Calculated properties

Cu4 Ge4 La3 (space group Immm, orthorhombic); DFT (r2SCAN); states at the Fermi level: 0.27 per eV per atom
defect spinel Zn2Ti3O8, antisite Zn on the Ti sublattice; r²SCAN with HSE06 band edges; transition level above valence band (-1/-2): 1.63 eV; transition level below conduction band (-1/-2): 2.79 eV
Au2TeS (space group Cm); r²SCAN+rVV10; mean phonon frequency: 142 cm-1; Debye temperature of the mean phonon frequency: 272 K; widest phonon gap: 70 cm-1; zero point energy: 26.4 meV/atom; isochoric specific heat at 298 K: 0.171 J/(g K)
O5 Pb1 Ra4 (space group I4, tetragonal); r²SCAN shifted to the HSE06 gap; refractive index at long wavelengths: 2.11; electronic permittivity: 4.45; refractive index at 589 nm: 2.19; birefringence at long wavelengths: 0.056; birefringence at 589 nm: 0.073; Abbe number: 18
LaBi2O4Br (space group P4/mmm), -0.8% uniaxial strain along [100]; DFT (r2SCAN); volume: 19 Å³/atom
zinc-blende GaP (space group F-43m, cubic), Si-Te pair (Si_Ga–Te_P); hybrid DFT (HSE06); net spin moment (charge +2): 0 μB; net spin moment (charge 0): 0 μB
Au1 Mg4 Rh3 (space group R-3m, rhombohedral); DFT (r2SCAN); shear modulus: 61.3 GPa; Young's modulus: 158 GPa; Poisson ratio: 0.28; density: 8.24 g/cm³; hydrostatic bulk modulus: 122 GPa; universal anisotropy index: 0.38
Al8 Cu1 Pt3 (space group Pm-3m, cubic); EAM (force field); lowest optical phonon at the zone centre (negative if imaginary): 17.32 cm⁻¹
Zr2PdAl2 (space group Pbam), no spin; DFT (r2SCAN); density: 6.17 g/cm³; cohesive energy: 5.20 eV/atom; states at Fermi level: 0.335 per eV per atom
Rb2GeBr5Cl (space group I4mm); r²SCAN+rVV10 shifted to the HSE06 gap; calculated onset above band gap: 0.64 eV; onset of direct absorption at 10 per μm: 3.17 eV; direct absorption at 589 nm: 0.30 per μm; efficiency of an ideal solar cell 0.5 μm thick by direct absorption: 13.5 %
B6 Ca2 O11 (space group P2_1/c, monoclinic), B monovacancy, site 4e at 0.2 0.24 0.31, in the growth that favours it most; r²SCAN with HSE06 band edges (remark: further charges may be stable); formation energy with Fermi level at valence band top (charge +3): 2.38 eV; formation energy with Fermi level at valence band top (charge +2): 2.42 eV; formation energy with Fermi level at valence band top (charge +1): 2.86 eV; formation energy with Fermi level at valence band top (charge 0): 4.77 eV; formation energy with Fermi level at valence band top (charge -1): 7.09 eV; formation energy with Fermi level at valence band top (charge -2): 10.08 eV
ordered Hg0.2Cd0.8Se (space group R3m, rhombohedral); HSE06 + spin-orbit coupling; undoped conductivity over relaxation time (600 K): 0.00074 ×10¹⁸ per Ω m s; undoped conductivity over relaxation time (900 K): 0.022 ×10¹⁸ per Ω m s
Ga2 Ge1 Ru3 (space group Cmmm, orthorhombic); DFT (r2SCAN); plasma frequency: 6.30 eV; rms Fermi velocity: 5.29 ×10⁵ m/s; resistivity times mean free path: 8.28 ×10⁻¹⁶ Ω m²; lowest plasma frequency: 5.54 eV; highest plasma frequency: 6.67 eV; resistivity times mean free path along best axis: 7.24 ×10⁻¹⁶ Ω m²
Au3 Ba2 In1 Sn4 (space group P-4m2, tetragonal); DFT (r2SCAN); density: 8.93 g/cm³
Ba2 Br6 V1 (space group P2_1/c, monoclinic); r²SCAN+U+rVV10; field gradient Vzz (Ba): -3.30 ×10²¹ V/m²; field gradient's asymmetry (Ba): 0.94; quadrupole coupling size (Ba): 18.8 MHz; highest NQR line (Ba): 10.7 MHz; field gradient Vzz (V): 1.25 ×10²¹ V/m²; field gradient's asymmetry (V): 0.92
ordered MgTe0.5S0.5 (space group I-42d, tetragonal), P-on-S substitution; the study of a defect (r²SCAN, against HSE06's band edges); defect's formation energy in mid-gap, under the growth that favours it: 0.83 eV
La2Rh5Ga2Sn (space group P4/mbm); DFT (r2SCAN); nearest neighbours (Rh–Ga): 2.48 Å; nearest neighbours (Rh–Sn): 2.86 Å; nearest neighbours (La–Ga): 2.88 Å
C4H2KN3O (space group P2_1/c, monoclinic); r²SCAN+rVV10; elastic constant (C11): 50.6 GPa; elastic constant (C12): 13.6 GPa; elastic constant (C13): 18.7 GPa; elastic constant (C22): 24.4 GPa; elastic constant (C23): 16.5 GPa; elastic constant (C33): 31.1 GPa
Ga3 Hf5 S1 (space group P6_3/mcm, hexagonal); DFT (r2SCAN); field gradient Vzz (Ga): 5.17 ×10²¹ V/m²; field gradient's asymmetry (Ga): 0.17; quadrupole coupling size (Ga): 21.4 MHz; highest NQR line (Ga): 10.7 MHz; field gradient Vzz (S): -3.19 ×10²¹ V/m²; field gradient's asymmetry (S): 0.00
Cu1 Lu1 O3 (space group Pnma, orthorhombic); r²SCAN shifted to the HSE06 gap; calculated onset above band gap: 0.18 eV; onset of direct absorption at 10 per μm: 2.07 eV; direct absorption at 589 nm: 15 per μm; efficiency of an ideal solar cell 0.5 μm thick by direct absorption: 23.8 %
Cl1 N1 Th1 (space group P4/nmm, tetragonal); DFT (r2SCAN); electron Frohlich coupling: 2.06; electron polaron binding: 101 meV; electron polaron mass: 1.1 m_e; hole Frohlich coupling: 3.00; hole polaron binding: 145 meV; mean longitudinal polar phonon: 48 meV
Hf1 O3 Zn1 (space group R3c, rhombohedral); MACE-MPA-0+D3(BJ) (machine-learned potential); lowest optical phonon at the zone centre (negative if imaginary): 41.11 cm⁻¹
Li1 P5 (space group Pna2_1, orthorhombic); r²SCAN + spin-orbit coupling; undoped Seebeck coefficient (900 K): -236 μV/K
Cr1 F12 Ta2 (space group P-1, triclinic); hybrid DFT (HSE06); calculated least direct gap: 3.56 eV; calculated band gap with spin-orbit coupling: 3.51 eV